Simulation summary

At the HSE06+BSE level, CH₃N₃O₂Se (space group P1̄) ((010)-plane biaxial strain: -0.8%) shows a lowest direct exciton binding energy of 3.269 eV and a lowest optically allowed excitonic transition energy of 3.100 eV.
According to HSE06+BSE, orthorhombic tridymite (SiO₂) (space group C222₁) ((100)-plane biaxial strain: -2%) has a lowest direct exciton binding energy of 1.322 eV and a n(589 nm) with excitonic effects of 1.557. Measurements on unstrained SiO2 (quartz) find a refractive index of 1.544 (at 589 nm, single tabulated index). Measurements on unstrained SiO2 (α-quartz, P3121) find an exciton binding energy of 0.6 eV (single crystal, approximate, absorption edge minus first exciton peak).
According to HSE06+BSE, CdZrF₆ (space group P3̄1c) ((0001)-plane biaxial strain: -1.5%) has a lowest direct exciton binding energy of 2.150 eV, a lowest optically allowed excitonic transition energy of 6.034 eV and a n(589 nm) with excitonic effects of 1.549.
At the HSE06+BSE level, TeO₂ (space group Fdd2) shows a lowest direct exciton binding energy of 0.621 eV, a lowest optically allowed excitonic transition energy of 4.574 eV and a n(589 nm) with excitonic effects of 2.297. In the lab, TeO2 (amorphous) shows a refractive index of 2.184 (at 633 nm).
According to HSE06+BSE, Li₂LaRhO₄ (space group P2/m) (remark: doubtful) has a lowest direct exciton binding energy of 1.364 eV.
According to HSE06+BSE, MgZn₂Cl₆ (space group C2/m) ((001)-plane biaxial strain: -1.5%) has a lowest direct exciton binding energy of 1.016 eV and a n(589 nm) with excitonic effects of 1.967.
At the HSE06+BSE level, CaMgSeS (space group Amm2) (-1.2% uniaxial strain along [010]) shows a lowest direct exciton binding energy of 0.418 eV and a n(589 nm) with excitonic effects of 2.475.
At the HSE06+BSE level, InB3N4 (space group P-43m) shows a lowest direct exciton binding energy of 0.271 eV and a n(589 nm) with excitonic effects of 2.379.
At the G0W0+BSE level, rock-salt CaO shows a lowest direct exciton binding energy of 0.491 eV, a lowest optically allowed excitonic transition energy of 6.518 eV and a n(589 nm) with excitonic effects of 1.913. Experiment gives it a refractive index of 1.838 (lime, at 589 nm).
At the HSE06+BSE level, a two-dimensional structure of Mo₂S₃Te (space group C2/m) (layer count 1) shows a lowest direct exciton binding energy of 0.515 eV and a lowest optically allowed excitonic transition energy of 1.570 eV.
At the HSE06+BSE level, KSc2NbO6 (space group R3) shows a lowest direct exciton binding energy of 0.905 eV, a lowest optically allowed excitonic transition energy of 4.268 eV, a strong-absorption edge at α = 10 × 10⁴ cm⁻¹ of 4.294 eV, a R at 589 nm of 14.07 % and a refractive index at a wavelength of 589 nm of 2.200.
According to HSE06+BSE, LiO₂Br (space group P4₂/ncm) has a lowest direct exciton binding energy of 1.495 eV.
According to HSE06+BSE, CaCdV₂O₇ (space group C2) has a lowest direct exciton binding energy of 1.505 eV, a lowest optically allowed excitonic transition energy of 3.547 eV and a n(589 nm) with excitonic effects of 2.105.
At the HSE06+BSE level, CuInC4N4 (space group P-43m) shows a lowest direct exciton binding energy of 1.757 eV, a lowest optically allowed excitonic transition energy of 3.078 eV and a n(589 nm) with excitonic effects of 1.857.
According to HSE06+BSE, rutile HfO₂ ((001)-plane biaxial strain: +1%) has a lowest direct exciton binding energy of 0.420 eV and a n(589 nm) with excitonic effects of 2.154. Experiment gives unstrained HfO2 (phase not stated) a refractive index of 2.08 (at 600 nm, 298 K).
According to HSE06+BSE, reidite (ZrSiO₄) has a lowest direct exciton binding energy of 0.942 eV, a lowest optically allowed excitonic transition energy of 5.145 eV and a n(589 nm) with excitonic effects of 2.050. Experimentally, ZrSiO4 (zircon, I41/amd) has a refractive index of 2 (rounded to one decimal, opacifier crystals in glaze).
According to HSE06+BSE, bromoform (CHBr₃) (space group P6₃) has a lowest direct exciton binding energy of 2.236 eV, a lowest optically allowed excitonic transition energy of 3.505 eV and a n(589 nm) with excitonic effects of 1.873.
At the HSE06+BSE level, SrLi₆F₈ (space group R3̄) shows a lowest direct exciton binding energy of 1.857 eV, a lowest optically allowed excitonic transition energy of 7.956 eV and a n(589 nm) with excitonic effects of 1.465.
At the HSE06+BSE level, MgCN₂ (space group R3̄m) ((112̄0)-plane biaxial strain: +1%) shows a lowest direct exciton binding energy of 1.485 eV and a n(589 nm) with excitonic effects of 1.920.
At the HSE06+BSE level, Mg₆TiO₈ (space group Fm3̄m) (-0.75% [001] uniaxial strain) shows a lowest direct exciton binding energy of 1.860 eV, a lowest optically allowed excitonic transition energy of 3.870 eV and a n(589 nm) with excitonic effects of 1.899.
At the HSE06+BSE level, Sr₃V₂O₈ (space group C2) ((001)-plane biaxial strain: -1.6%) shows a lowest direct exciton binding energy of 1.841 eV, a lowest optically allowed excitonic transition energy of 3.925 eV and a n(589 nm) with excitonic effects of 2.014.
According to HSE06+BSE, GaTaO₄ (space group C2/m) has a lowest direct exciton binding energy of 1.060 eV, a lowest optically allowed excitonic transition energy of 5.310 eV and a n(589 nm) with excitonic effects of 2.073.
At the HSE06+BSE level, C₃FN (space group P2₁/m) shows a lowest direct exciton binding energy of 3.923 eV and a lowest optically allowed excitonic transition energy of 4.468 eV.
At the HSE06+BSE level, Li₂TaBiO₆ (space group R3) (under +1.5% shear between [0001] and [112̄0]) shows a lowest direct exciton binding energy of 0.452 eV, a R at 589 nm of 19.03 % and a refractive index at a wavelength of 589 nm of 2.548.
At the HSE06+BSE level, MgNb2O6 (space group C2/m) shows a lowest direct exciton binding energy of 1.124 eV, a lowest optically allowed excitonic transition energy of 4.521 eV and a n(589 nm) with excitonic effects of 2.154.
According to HSE06+BSE, CF₅NS₂ (space group P1̄) (at a pressure of 1.5 GPa) has a lowest direct exciton binding energy of 3.306 eV.
According to G0W0+BSE, AlTaO₄ (space group Cmcm) has a lowest direct exciton binding energy of 0.848 eV, a lowest optically allowed excitonic transition energy of 5.805 eV and a n(589 nm) with excitonic effects of 1.948.
At the HSE06+BSE level, CaCdMo2O8 (space group I-4) (on the lattice of SrCaMo2O8) shows a lowest direct exciton binding energy of 0.758 eV, a R at 589 nm of 13.68 % and a refractive index at a wavelength of 589 nm of 2.174.
At the HSE06+BSE level, ScGaAl₂N₄ (space group P3m1) (at a pressure of 3 GPa) shows a lowest direct exciton binding energy of 0.357 eV, a lowest optically allowed excitonic transition energy of 3.929 eV and a n(589 nm) with excitonic effects of 2.413.
At the HSE06+BSE level, BeO (space group P4₂/mnm) ((110)-plane biaxial strain: +4.5%, cell clamped out of plane) shows a lowest direct exciton binding energy of 0.623 eV, a lowest optically allowed excitonic transition energy of 7.549 eV and a n(589 nm) with excitonic effects of 1.757. When unstrained BeO (bromellite (wurtzite type), P63mc) is measured, the refractive index is 1.719 (at 589 nm). When unstrained BeO (wurtzite, P63mc) is measured, the exciton binding energy is 175 meV.
According to HSE06+BSE, Na2H2ClF3 (space group Pm) has a lowest direct exciton binding energy of 1.533 eV, a lowest optically allowed excitonic transition energy of 4.695 eV and a n(589 nm) with excitonic effects of 1.481.
According to HSE06+BSE, AlB₄N₅ (space group I4̄m2) ((100)-plane biaxial strain: -1.5%) has a lowest direct exciton binding energy of 0.380 eV and a n(589 nm) with excitonic effects of 2.143.